First-principles data

Within r2SCAN+rVV10 and r2SCAN, TaCu2RbSe4 (Ama2) is found to have a maximum longitudinal piezoelectric modulus e of 0.17 C/m2, a maximum longitudinal piezoelectric coefficient d_33* of 6.2 pC/N, a maximum piezoelectric strain constant in shear of 14.8 pC/N, a hydrostatic charge coefficient d_h (absolute value) of 1.0 pC/N, a maximum g_33 over all directions of 82.7 mV m/N and a maximum k_t² of 0.9 %.
Within r2SCAN+rVV10 and r2SCAN, Ge2O7S (Pmn2_1) is found to have a maximum longitudinal piezoelectric modulus e of 0.40 C/m2, a maximum longitudinal piezoelectric coefficient d_33* of 10.5 pC/N, a maximum piezoelectric strain constant in shear of 16.5 pC/N, a maximum g_33 over all directions of 183 mV m/N, a maximum k_t² of 4.4 % and a max. thickness-shear k² of 4.9 %.
Cu2SrGeS4 (P3_221) was studied in r²SCAN, where its maximum longitudinal piezoelectric modulus e equals 0.08 C/m2, its maximum longitudinal piezoelectric coefficient d_33* equals 1.2 pC/N, its maximum piezoelectric strain constant in shear equals 2.5 pC/N, its hydrostatic charge coefficient d_h (absolute value) equals 0.0 pC/N, its maximum g_33 over all directions equals 12.0 mV m/N and its maximum k_t² equals 0.1 %.
Ga4AlSb5 (R3m) was studied in r2SCAN+rVV10 and r2SCAN, where its maximum longitudinal piezoelectric modulus e equals 0.22 C/m2, its maximum longitudinal piezoelectric coefficient d_33* equals 2.6 pC/N, its maximum piezoelectric strain constant in shear equals 4.5 pC/N, its hydrostatic charge coefficient d_h (absolute value) equals 0.0 pC/N, its maximum g_33 over all directions equals 18.9 mV m/N and its maximum k_t² equals 0.3 %.
Within r2SCAN+rVV10 and r2SCAN, MgBa2P2 (Cmc2_1) is found to have a maximum longitudinal piezoelectric modulus e of 0.36 C/m2, a maximum longitudinal piezoelectric coefficient d_33* of 11.0 pC/N, a maximum piezoelectric strain constant in shear of 20.2 pC/N, a hydrostatic charge coefficient d_h (absolute value) of 0.3 pC/N, a maximum g_33 over all directions of 76.3 mV m/N and a maximum k_t² of 1.5 %.
Ti4Sc2O9 (Cc) was studied in r2SCAN+U and HSE06, where its maximum longitudinal piezoelectric modulus e equals 0.49 C/m2, its maximum longitudinal piezoelectric coefficient d_33* equals 2.1 pC/N, its maximum piezoelectric strain constant in shear equals 4.9 pC/N, its hydrostatic charge coefficient d_h (absolute value) equals 1.1 pC/N, its maximum g_33 over all directions equals 12.7 mV m/N and its maximum k_t² equals 0.5 %.
Within r2SCAN+rVV10 and r2SCAN, InSbS (Cm) is found to have a maximum longitudinal piezoelectric modulus e of 0.89 C/m2, a maximum longitudinal piezoelectric coefficient d_33* of 24.7 pC/N, a maximum piezoelectric strain constant in shear of 26.9 pC/N, a hydrostatic charge coefficient d_h (absolute value) of 17.6 pC/N, a maximum g_33 over all directions of 193 mV m/N and a maximum k_t² of 12.7 %.
Within r²SCAN, ZrW2O8 (zirconium tungstate) (Pmn2_1) is found to have a maximum longitudinal piezoelectric modulus e of 0.60 C/m2, a maximum longitudinal piezoelectric coefficient d_33* of 14.1 pC/N, a maximum piezoelectric strain constant in shear of 31.4 pC/N, a hydrostatic charge coefficient d_h (absolute value) of 4.0 pC/N, a maximum g_33 over all directions of 136 mV m/N and a maximum k_t² of 3.5 %.
Within r²SCAN, SnRuMnTa (F-43m) is found to have a maximum longitudinal piezoelectric modulus e of 0.58 C/m2, a maximum longitudinal piezoelectric coefficient d_33* of 2.2 pC/N, a maximum piezoelectric strain constant in shear of 3.9 pC/N, a hydrostatic charge coefficient d_h (absolute value) of 0.0 pC/N, a maximum g_33 over all directions of 4.2 mV m/N and a maximum k_t² of 0.2 %.
Within r2SCAN+rVV10 and r2SCAN, C16H14K2N6O5 (C2) is found to have a maximum longitudinal piezoelectric modulus e of 0.05 C/m2, a maximum k_t² of 0.3 %, a maximum e_31,f of a clamped film of 0.11 C/m2 and a (e_31,f²/ε)_max of 0.37 GPa.
Al5O9B (Cmc2_1) was studied in r²SCAN, where its maximum longitudinal piezoelectric modulus e equals 0.13 C/m2, its maximum longitudinal piezoelectric coefficient d_33* equals 0.9 pC/N, its maximum piezoelectric strain constant in shear equals 1.7 pC/N, its hydrostatic charge coefficient d_h (absolute value) equals 0.0 pC/N, its maximum g_33 over all directions equals 14.5 mV m/N and its maximum k_t² equals 0.1 %.
Within r2SCAN+rVV10 and r2SCAN, In7AlSb8 (F-43m) is found to have a maximum longitudinal piezoelectric modulus e of 0.15 C/m2, a maximum longitudinal piezoelectric coefficient d_33* of 2.5 pC/N, a maximum piezoelectric strain constant in shear of 4.3 pC/N, a hydrostatic charge coefficient d_h (absolute value) of 0.0 pC/N, a maximum g_33 over all directions of 17.0 mV m/N and a maximum k_t² of 0.2 %.
Ag2SbBS4 (Pmn2_1) was studied in r²SCAN, where its maximum longitudinal piezoelectric modulus e equals 0.88 C/m2, its maximum longitudinal piezoelectric coefficient d_33* equals 18.7 pC/N, its maximum piezoelectric strain constant in shear equals 45.9 pC/N, its hydrostatic charge coefficient d_h (absolute value) equals 0.7 pC/N, its maximum g_33 over all directions equals 164 mV m/N and its maximum k_t² equals 2.5 %.
Within r²SCAN, BeGeAs2 (I-42d) is found to have a maximum longitudinal piezoelectric modulus e of 0.17 C/m2, a maximum longitudinal piezoelectric coefficient d_33* of 1.2 pC/N, a maximum piezoelectric strain constant in shear of 2.1 pC/N, a hydrostatic charge coefficient d_h (absolute value) of 0.0 pC/N, a maximum g_33 over all directions of 10.9 mV m/N and a maximum k_t² of 0.2 %.
RbZn2BO3Cl2 (R32) was studied in r²SCAN, where its maximum longitudinal piezoelectric modulus e equals 0.12 C/m2, its maximum longitudinal piezoelectric coefficient d_33* equals 2.6 pC/N, its maximum piezoelectric strain constant in shear equals 6.2 pC/N, its hydrostatic charge coefficient d_h (absolute value) equals 0.0 pC/N, its maximum g_33 over all directions equals 63.4 mV m/N and its maximum k_t² equals 0.4 %.
V6O7F5 (P1) was studied in r2SCAN+U and HSE06, where its maximum longitudinal piezoelectric modulus e equals 0.65 C/m2, its maximum longitudinal piezoelectric coefficient d_33* equals 3.1 pC/N, its maximum piezoelectric strain constant in shear equals 4.3 pC/N, its hydrostatic charge coefficient d_h (absolute value) equals 1.2 pC/N, its maximum g_33 over all directions equals 17.0 mV m/N and its maximum k_t² equals 0.7 %.
K2TiF6 (potassium fluorotitanate) (P6_3mc) was studied in r²SCAN, where its maximum longitudinal piezoelectric modulus e equals 0.25 C/m2, its maximum longitudinal piezoelectric coefficient d_33* equals 5.3 pC/N, its maximum piezoelectric strain constant in shear equals 3.2 pC/N, its hydrostatic charge coefficient d_h (absolute value) equals 6.8 pC/N, its maximum g_33 over all directions equals 84.1 mV m/N and its maximum k_t² equals 2.4 %.
Within r²SCAN, Ni4Zr2HfSb4 (I-42m) is found to have a maximum longitudinal piezoelectric modulus e of 0.01 C/m2, a maximum longitudinal piezoelectric coefficient d_33* of 0.1 pC/N, a maximum piezoelectric strain constant in shear of 0.4 pC/N, a hydrostatic charge coefficient d_h (absolute value) of 0.0 pC/N, a maximum g_33 over all directions of 0.4 mV m/N and a maximum k_t² of 0.0 %.
VBa2OF6 (Cc) was studied in r2SCAN+U and HSE06, where its maximum longitudinal piezoelectric modulus e equals 0.82 C/m2, its maximum longitudinal piezoelectric coefficient d_33* equals 9.5 pC/N, its maximum piezoelectric strain constant in shear equals 11.5 pC/N, its hydrostatic charge coefficient d_h (absolute value) equals 3.0 pC/N, its maximum g_33 over all directions equals 92.8 mV m/N and its maximum k_t² equals 5.6 %.
ordered Mg0.5Cd0.5S (I-42d) was studied in r²SCAN, where its maximum longitudinal piezoelectric modulus e equals 0.35 C/m2, its maximum longitudinal piezoelectric coefficient d_33* equals 6.1 pC/N, its maximum piezoelectric strain constant in shear equals 10.7 pC/N, its hydrostatic charge coefficient d_h (absolute value) equals 0.0 pC/N, its maximum g_33 over all directions equals 87.7 mV m/N and its maximum k_t² equals 1.8 %.
Within r2SCAN+rVV10 and r2SCAN, Sr2BaAs4 (Fdd2) is found to have a maximum longitudinal piezoelectric modulus e of 0.42 C/m2, a maximum longitudinal piezoelectric coefficient d_33* of 6.5 pC/N, a maximum piezoelectric strain constant in shear of 8.0 pC/N, a hydrostatic charge coefficient d_h (absolute value) of 4.1 pC/N, a maximum g_33 over all directions of 53.6 mV m/N and a maximum k_t² of 2.0 %.
Within r²SCAN, YPtSb (yttrium platinum antimonide) (F-43m) is found to have a maximum longitudinal piezoelectric modulus e of 0.41 C/m2, a maximum longitudinal piezoelectric coefficient d_33* of 3.9 pC/N, a maximum piezoelectric strain constant in shear of 6.7 pC/N, a hydrostatic charge coefficient d_h (absolute value) of 0.0 pC/N, a maximum g_33 over all directions of 22.4 mV m/N and a maximum k_t² of 0.6 %.
Within r²SCAN, LiCdBO3 (lithium cadmium borate) (P-6) is found to have a maximum longitudinal piezoelectric modulus e of 0.51 C/m2, a maximum longitudinal piezoelectric coefficient d_33* of 4.4 pC/N, a maximum piezoelectric strain constant in shear of 8.9 pC/N, a hydrostatic charge coefficient d_h (absolute value) of 0.0 pC/N, a maximum g_33 over all directions of 64.5 mV m/N and a maximum k_t² of 2.1 %.
Within r²SCAN, Zn2AlO2N (Cmc21) is found to have a maximum longitudinal piezoelectric modulus e of 0.86 C/m2, a maximum longitudinal piezoelectric coefficient d_33* of 5.2 pC/N, a maximum piezoelectric strain constant in shear of 8.5 pC/N, a hydrostatic charge coefficient d_h (absolute value) of 1.2 pC/N, a maximum g_33 over all directions of 52.8 mV m/N and a maximum k_t² of 2.8 %.
Within r²SCAN, LiCs2PO4 (Cmc2_1) is found to have a maximum longitudinal piezoelectric modulus e of 0.04 C/m2, a maximum longitudinal piezoelectric coefficient d_33* of 2.5 pC/N, a maximum piezoelectric strain constant in shear of 7.4 pC/N, a hydrostatic charge coefficient d_h (absolute value) of 1.5 pC/N, a maximum g_33 over all directions of 35.9 mV m/N and a maximum k_t² of 0.0 %.
Zn4B6O13 (I-43m) was studied in r²SCAN, where its maximum longitudinal piezoelectric modulus e equals 0.18 C/m2, its maximum longitudinal piezoelectric coefficient d_33* equals 0.9 pC/N, its maximum piezoelectric strain constant in shear equals 1.5 pC/N, its hydrostatic charge coefficient d_h (absolute value) equals 0.0 pC/N, its maximum g_33 over all directions equals 13.6 mV m/N and its maximum k_t² equals 0.1 %.
Within r²SCAN, BaCu2SnS4 (copper barium tin sulfide) (C2) is found to have a maximum longitudinal piezoelectric modulus e of 0.31 C/m2, a maximum longitudinal piezoelectric coefficient d_33* of 6.2 pC/N, a maximum piezoelectric strain constant in shear of 16.0 pC/N, a hydrostatic charge coefficient d_h (absolute value) of 2.2 pC/N, a maximum g_33 over all directions of 64.2 mV m/N and a maximum k_t² of 1.1 %.